Computed values

Mn3C in Pnma was studied in r²SCAN, where its RMS atomic displacement (Mn, a axis, 298 K) equals 0.067 Å, its b-axis RMS displacement of Mn at 298 K equals 0.072 Å, its √⟨u_c²⟩ of Mn at 298 K equals 0.070 Å, its RMS atomic displacement (C, a axis, 298 K) equals 0.066 Å, its b-axis RMS displacement of C at 298 K equals 0.103 Å and its √⟨u_c²⟩ of C at 298 K equals 0.081 Å. Ag₂ScInO₄ in P3̄m1 was studied in r²SCAN, where its √⟨u_c²⟩ of O at 298 K equals 0.077 Å and its root mean square atomic displacement (O, ⊥ c, 298 K) equals 0.082 Å. Within r²SCAN, Ba₂Ag₂SeSF₂ in P4mm is found to have a √⟨u_c²⟩ of S at 298 K of 0.113 Å, a root mean square atomic displacement (S, ⊥ c, 298 K) of 0.106 Å, a √⟨u_c²⟩ of F at 298 K of 0.116 Å and a root mean square atomic displacement (F, ⊥ c, 298 K) of 0.109 Å. Within r²SCAN, Ca3AlP3 in Cmce is found to have an RMS atomic displacement (P, a axis, 298 K) of 0.093 Å, a b-axis RMS displacement of P at 298 K of 0.104 Å and a √⟨u_c²⟩ of P at 298 K of 0.093 Å. Within r2SCAN+rVV10, Cs₂La₂PaSe₆ in C2/m is found to have an RMS atomic displacement (Cs, a axis, 298 K) of 0.172 Å, a b-axis RMS displacement of Cs at 298 K of 0.173 Å, a √⟨u_c²⟩ of Cs at 298 K of 0.130 Å, an RMS atomic displacement (La, a axis, 298 K) of 0.095 Å, a b-axis RMS displacement of La at 298 K of 0.096 Å and a √⟨u_c²⟩ of La at 298 K of 0.131 Å. Sr₂AgAuO₄ in C2/m was studied in r²SCAN, where its RMS atomic displacement (Au, a axis, 298 K) equals 0.074 Å, its b-axis RMS displacement of Au at 298 K equals 0.072 Å, its √⟨u_c²⟩ of Au at 298 K equals 0.083 Å, its RMS atomic displacement (O, a axis, 298 K) equals 0.093 Å, its b-axis RMS displacement of O at 298 K equals 0.091 Å and its √⟨u_c²⟩ of O at 298 K equals 0.108 Å. MgHgSn2P4 in I-4 was studied in r2SCAN+rVV10, where its √⟨u_c²⟩ of P at 298 K equals 0.103 Å and its root mean square atomic displacement (P, ⊥ c, 298 K) equals 0.101 Å. Within r2SCAN+rVV10, Sr(H₂PO₂)₂ in C2/c is found to have an RMS atomic displacement (Sr, a axis, 298 K) of 0.152 Å, a b-axis RMS displacement of Sr at 298 K of 0.098 Å, a √⟨u_c²⟩ of Sr at 298 K of 0.098 Å, an RMS atomic displacement (H, a axis, 298 K) of 0.188 Å, a b-axis RMS displacement of H at 298 K of 0.195 Å and a √⟨u_c²⟩ of H at 298 K of 0.197 Å. Within r²SCAN, Y3MnGaS7 in P63 is found to have a √⟨u_c²⟩ of S at 298 K of 0.088 Å and a root mean square atomic displacement (S, ⊥ c, 298 K) of 0.089 Å. K₃Rh(C₂O₄)₂Cl₂·4H₂O in C2/m was studied in r²SCAN, where its RMS atomic displacement (O, a axis, 298 K) equals 0.176 Å, its b-axis RMS displacement of O at 298 K equals 0.155 Å, its √⟨u_c²⟩ of O at 298 K equals 0.177 Å, its RMS atomic displacement (Cl, a axis, 298 K) equals 0.139 Å, its b-axis RMS displacement of Cl at 298 K equals 0.147 Å and its √⟨u_c²⟩ of Cl at 298 K equals 0.137 Å. Bi₂NiZrO₆ in P2₁/c was studied in r2SCAN+U, where its RMS atomic displacement (Zr, a axis, 298 K) equals 0.076 Å, its b-axis RMS displacement of Zr at 298 K equals 0.076 Å, its √⟨u_c²⟩ of Zr at 298 K equals 0.069 Å, its RMS atomic displacement (O, a axis, 298 K) equals 0.090 Å, its b-axis RMS displacement of O at 298 K equals 0.094 Å and its √⟨u_c²⟩ of O at 298 K equals 0.095 Å. Within r²SCAN, Cu2MnSiS4 in I-42m is found to have a √⟨u_c²⟩ of S at 298 K of 0.094 Å and a root mean square atomic displacement (S, ⊥ c, 298 K) of 0.094 Å. AuRhF6 in R-3 was studied in r²SCAN, where its √⟨u_c²⟩ of Au at 298 K equals 0.089 Å, its root mean square atomic displacement (Au, ⊥ c, 298 K) equals 0.091 Å, its √⟨u_c²⟩ of Rh at 298 K equals 0.085 Å, its root mean square atomic displacement (Rh, ⊥ c, 298 K) equals 0.088 Å, its √⟨u_c²⟩ of F at 298 K equals 0.131 Å and its root mean square atomic displacement (F, ⊥ c, 298 K) equals 0.117 Å. Cs₃Na₂SnP₃ in Cmce was studied in r2SCAN+rVV10, where its RMS atomic displacement (Sn, a axis, 298 K) equals 0.101 Å, its b-axis RMS displacement of Sn at 298 K equals 0.101 Å, its √⟨u_c²⟩ of Sn at 298 K equals 0.107 Å, its RMS atomic displacement (P, a axis, 298 K) equals 0.113 Å, its b-axis RMS displacement of P at 298 K equals 0.115 Å and its √⟨u_c²⟩ of P at 298 K equals 0.126 Å. Sr₃AgBiO₆ in R3̄c was studied in r²SCAN, where its √⟨u_c²⟩ of Ag at 298 K equals 0.073 Å, its root mean square atomic displacement (Ag, ⊥ c, 298 K) equals 0.174 Å, its √⟨u_c²⟩ of Sr at 298 K equals 0.085 Å, its root mean square atomic displacement (Sr, ⊥ c, 298 K) equals 0.089 Å, its √⟨u_c²⟩ of Bi at 298 K equals 0.063 Å and its root mean square atomic displacement (Bi, ⊥ c, 298 K) equals 0.067 Å. Within r²SCAN, ZnMn₃Cr₈S₁₆ in R3m is found to have a √⟨u_c²⟩ of S at 298 K of 0.081 Å and a root mean square atomic displacement (S, ⊥ c, 298 K) of 0.080 Å.